First-principles data

Calculations on CaCoY2 (Pnma) with r2SCAN meta-GGA yield a volume of 27.8 Å³/atom.